Simulation summary

titanium orthosilicate in Cmmm, orthorhombic
functional: DFT-PBE
cell volume: 112.5 Å³
number of formula units Z: 2

Sn$_5$SSe$_4$ in I4/m, tetragonal
functional: DFT-r2SCAN
cell volume: 534.3 Å³
number of formula units Z: 2
volume per atom: 26.72 Å³

Ba$_2$AlSbO$_6$ in Fm$\bar{3}$m, cubic
functional: PET-OMAD-S (machine-learned potential)
cell volume: 505.3 Å³
number of formula units Z: 4

HfNi$_2$Pd in P4/mmm, tetragonal
functional: DFT-r2SCAN
cell volume: 54.88 Å³
number of formula units Z: 1

Ta$_4$WTiC$_6$ in P3m1, trigonal
functional: DFT-PBEsol
cell volume (Z = 1): 128.1 Å³

zinc-blende ZnS in F$\bar{4}$3m, cubic
functional: DFT-PBEsol
cell volume (8 atoms): 153.9 Å³

Ra4US6 (radium uranium sulfide) in R-3c
functional: r²SCAN+rVV10
cell volume (hexagonal axes): 2096 Å³
number of atoms in the cell: 66
volume per atom: 31.75 Å³

ThZr$_2$CTe in Cmcm, orthorhombic
functional: DFT-r2SCAN
cell volume: 429.6 Å³
number of formula units Z: 4

SnBi$_3$Sb$_6$ in R3m, rhombohedral
functional: r²SCAN+rVV10
cell volume (hexagonal axes): 958.8 Å³
number of atoms in the cell: 30

Pt$_2$Al$_3$ in P$\bar{3}$m1, trigonal
functional: MACE-MPA-0 (machine-learned potential)
cell volume (5 atoms): 80.80 Å³

MoInO$_4$ in I4$_1$md, tetragonal
functional: PET-OMat-S (machine-learned potential)
cell volume: 299.3 Å³
number of formula units Z: 4
volume per atom: 12.47 Å³

SrMgPtGe$_2$ in I$\bar{4}$m2, tetragonal
functional: BEEF-vdW
cell volume: 213.2 Å³
number of formula units Z: 2

Ta$_4$BeGa in P4/mcc, tetragonal
functional: DFT-r2SCAN
cell volume (Z = 2): 188.5 Å³

CoPt$_3$ in Pm$\bar{3}$m, cubic
functional: MEAM (force field)
cell volume (4 atoms): 57.36 Å³

PbCdMnCl$_6$ in P$\bar{3}$1c, trigonal
functional: r²SCAN+U+rVV10
cell volume (18 atoms): 470.2 Å³

Ni$_4$SnGeS$_8$ in F$\bar{4}$3m, cubic
functional: DFT-HSE06
cell volume: 967.7 Å³
number of formula units Z: 4

CaRuRhP$_2$ in I$\bar{4}$m2, tetragonal
functional: DFT-r2SCAN
cell volume: 158.1 Å³
number of atoms in the cell: 10

rutile ferrous fluoride
functional: vdW-DF-cx
cell volume: 72.24 Å³
number of atoms in the cell: 6

YCu$_5$S$_4$ in P2$_1$/c, monoclinic
functional: r²SCAN+rVV10
cell volume: 662.8 Å³
number of atoms in the cell: 40

Sr$_2$MgCu$_4$Ga$_3$ in P$\bar{4}$m2, tetragonal
functional: DFT-r2SCAN
cell volume: 194.5 Å³
number of atoms in the cell: 10

C$_8$H$_5$FeNO$_2$ in P2$_1$2$_1$2$_1$, orthorhombic
functional: r²SCAN+rVV10
cell volume (68 atoms): 751.4 Å³

Rb$_3$As$_7$ in R3m, rhombohedral
functional: r²SCAN+rVV10
cell volume (hexagonal axes, 30 atoms): 1094 Å³

Hf3Ta2S2Se8 in Cm
functional: rVV10
cell volume: 718.3 Å³
number of formula units Z: 2

tin(IV) selenide in Pa$\bar{3}$, cubic
functional: r²SCAN+rVV10
cell volume (Z = 4): 297.5 Å³

Sr2Bi2O2S3 in C2/m
functional: MACE-MPA-0+D3(BJ) (machine-learned potential)
cell volume: 401.4 Å³
number of formula units Z: 2

Sc$_4$O$_5$ in I4/m, tetragonal
functional: DFT-r2SCAN
cell volume: 209.2 Å³
number of atoms in the cell: 18

Al4S3Se3 in P2/m
functional: DFT (LDA)
cell volume: 196.5 Å³
number of formula units Z: 1

YSc$_2$AlN$_4$ in C2/m, monoclinic
functional: DFT-PBEsol
cell volume: 182.1 Å³
number of formula units Z: 2

Sr3AlSn3 in C2/m
functional: DFT-r2SCAN
cell volume: 892.1 Å³
number of formula units Z: 4
volume per atom: 31.86 Å³

Hf$_5$Ge$_4$ in Pnma, orthorhombic
functional: DFT-r2SCAN
cell volume: 669.6 Å³
number of atoms in the cell: 36

ZrCo$_3$Al$_2$ in P4/mmm, tetragonal
functional: DFT-r2SCAN
cell volume (6 atoms): 76.50 Å³
volume per atom: 12.75 Å³

dizirconium silicide in P6$_3$/mmc, hexagonal
functional: DFT (LDA)
cell volume (6 atoms): 107.6 Å³